When the calcium titanium tin oxide CaTi2SnO6 (space group Pmn2_1, orthorhombic) (gap: G0W0, wavelength: 633, thickness: 500) is calculated with r²SCAN, the theoretical Kane energy E_P of the lowest direct interband transition is 0.05 eV.